Calculated properties

## romarchite (SnO), two-dimensional structure, layer number N = 1
PBE+D3(BJ) results
cleavage energy Ecl: 0.55 J/m^2

## Li4Ta2O5 (Pmma)
r2SCAN+rVV10 with independent particles and HSE06's gap results
ε∞ (IPA): 5.76
spread in the absorption edge across light polarizations: 0.30 eV
theoretical maximum solar cell efficiency for a film 500 nm thick: 26.1 %
optical absorption coefficient α at 589 nm: 3.66 per μm

## Cr3K2F9 (P1)
r2SCAN+U results
magnetization M: 0.79 Bohr magnetons per atom

## RuCaGe (P4/nmm)
r2SCAN results
theoretical density: 5.74 g cm⁻³
energy above the convex hull of competing phases: -48 meV/atom
energy of cohesion: 4.69 eV/atom
total DOS at the Fermi energy: 0.33 per eV per atom

## ZnCsPS4 (I-4)
r2SCAN+rVV10 results
theoretical density: 3.17 g cm⁻³
energy of cohesion: 3.49 eV/atom

## RhHg3Se2F5 (C2/m)
r2SCAN+D4 results
volume: 17.2 Å3/atom

## PdCs2P2 (Cmcm)
PBE results
volume: 33.1 Å3/atom

## RbI3 (Cmcm)
rev-vdW-DF2 results
formation enthalpy: -0.74 eV/atom
expt.: RbI3 (Pnma): formation enthalpy = -82.8 kcal/mol (298 K)

## Li3CrH5 (Cm)
r2SCAN results
theoretical density: 1.60 g cm⁻³
energy of cohesion: 2.49 eV/atom
total DOS at the Fermi energy: 0.18 per eV per atom

## CoCsO2 (Cc)
r2SCAN results
volume: 17.9 Å3/atom

## Nb2MgB6 (P6/mmm)
r2SCAN results
bulk resistivity at room temperature: 18.1 μΩ-cm

## MnCuK2Cl6 (Pbam)
r2SCAN+rVV10 results
compression modulus: 35 GPa